According to DFT (r2SCAN), InGa6As7 in R3 has a unit cell volume (hexagonal axes, Z = 3) of 986.6 Å³ and a volume per atom of 23.49 Å³.
According to DFT-PBEsol, cubic potassium tin iodide has a unit cell volume (5 atoms) of 228.3 Å³.
According to r2SCAN+rVV10, Rb4Pt3Sb2 in P-3m1 has a unit cell volume (9 atoms) of 278.3 Å³.
At the DFT-PBEsol level, V5OsSi2 in P-4m2 shows a unit cell volume of 100.5 Å³ and a number of atoms in the cell of 8.
At the DFT-PBE level, GaCrSe2 in R-3m shows a unit cell volume (hexagonal axes, Z = 3) of 251.9 Å³ and a volume per atom of 20.99 Å³.
At the vdW-DF2 level, RuPt8 in I4/mmm (remark: doubtful: the cells may be in different spin or electronic states, so their differences needn't come from the stated change) shows a conventional cell volume of 307.5 Å³, a number of formula units Z of 2 and a volume per atom of 17.08 Å³.
According to DFT (r2SCAN), Cu3VTeS3 in R3m has a conventional cell volume (hexagonal axes, 24 atoms) of 500.2 Å³.
According to PET-OMat-S+D3(BJ) (machine-learned potential), KNbTe2 (potassium niobium telluride) in P63/mmc has a unit cell volume of 219.7 Å³, a number of formula units Z of 2 and a volume per atom of 27.47 Å³.
According to DFT (r2SCAN), SrAs2O6 in C2/c has a unit cell volume (36 atoms) of 468.0 Å³ and a volume per atom of 13.00 Å³.
According to DFT-PBE, NbC (niobium monocarbide) in P-6m2 has a unit cell volume of 23.25 Å³ and a number of atoms in the cell of 2.
According to DFT (r2SCAN), SrSiN2 in I-42d has a unit cell volume of 210.6 Å³, a number of atoms in the cell of 16 and a volume per atom of 13.16 Å³.
According to DFT-PBEsol, Ca3VN3 in Cmcm has a conventional cell volume (28 atoms) of 433.8 Å³.
According to DFT-PBE, Au2AsPO8 in C2 has a unit cell volume (24 atoms) of 382.1 Å³.
At the PET-OMat-S+D3(BJ) (machine-learned potential) level, HfSiS in P4/nmm shows a unit cell volume of 97.03 Å³, a number of atoms in the cell of 6 and a volume per atom of 16.17 Å³.
According to PBE+D3(BJ), SnGeGaSb3Te8 in Pm has a volume of the unit cell (Z = 1) of 405.0 Å³ and a volume per atom of 28.93 Å³.
According to DFT-PBE, AuCuSnBi intermetallic in P3m1 has a volume of the conventional unit cell of 91.76 Å³ and a number of atoms in the cell of 4.
At the r2SCAN+rVV10 level, TiTa3S6 (titanium tantalum sulfide) in P6322 shows a cell volume V of 355.6 Å³, a number of formula units Z of 2 and a volume per atom of 17.78 Å³.
At the DFT (r2SCAN) level, Zr3CoAl3Ge2 in P-62m shows a unit-cell volume of 152.2 Å³ and a number of formula units Z of 1.
According to DFT-PBEsol, SnPb3Se4 (tin lead selenide) in Pm-3m has a cell volume (8 atoms) of 223.6 Å³.
According to DFT-PBEsol, Zn3Sb2 (trizinc diantimonide) in P-3m1 has a unit-cell volume of 107.5 Å³, a number of atoms in the cell of 5 and a volume per atom of 21.51 Å³.
According to rev-vdW-DF2, Ta3VSe10 (tantalum vanadium selenide) in Pm has a unit cell volume of 437.5 Å³ and a number of formula units Z of 1.
At the r2SCAN+rVV10 level, Pd2HfGa intermetallic in Fm-3m shows a unit cell volume (16 atoms) of 256.2 Å³.
According to DFT (r2SCAN), KYPd2As2 (potassium yttrium palladium arsenide) in P63/mmc has a volume of the unit cell (12 atoms) of 278.0 Å³.
At the DFT (r2SCAN) level, Co2Ge in Fmmm shows a volume of the unit cell (Z = 8) of 293.5 Å³.
At the DFT-PBEsol level, TaMnNi2 intermetallic in I4/mmm shows a cell volume V of 97.64 Å³ and a number of formula units Z of 2.
At the DFT (r2SCAN) level, ScCo4Ge6 (scandium cobalt germanide) in I-42m shows a volume of the unit cell of 321.4 Å³ and a number of formula units Z of 2.
At the SCAN level, CuSiO3·H2O dioptase shows a unit cell volume (hexagonal axes, Z = 18) of 1416 Å³ and a volume per atom of 9.830 Å³.
At the B3LYP level, scheelite LLF shows a volume of the conventional unit cell of 283.7 Å³ and a number of atoms in the cell of 24.
According to DFT (r2SCAN), Zr6FeAl2 intermetallic in P-62m has a volume of the conventional unit cell of 182.6 Å³, a number of atoms in the cell of 9 and a volume per atom of 20.29 Å³.
According to r2SCAN+rVV10, Mn3RuSb4 in P-3m1 has a volume of the unit cell of 166.0 Å³ and a number of atoms in the cell of 8.
At the DFT-PBEsol level, FeAuF6 (iron gold fluoride) in R-3 (remark: doubtful: two programs disagree under PBEsol) shows a conventional cell volume (hexagonal axes, 24 atoms) of 353.2 Å³.
According to DFT-PBE, NaClF2 in R-3m has a unit cell volume (hexagonal axes) of 216.7 Å³ and a number of atoms in the cell of 12.